DFT results

CuAgIr₄ (Amm2, no. 38)
functional: WC
DOS near EF (about ±0.2 eV): 1.232 states/eV per atom